Calculated properties

[DFT (PBEsol)] AgSc7Hf16N16 (Fmmm, no. 69): total spin moment = 0.00 μB per formula unit
[r2SCAN+U] Co7Sb2O12 (C2): total spin moment = 3.00 μB per formula unit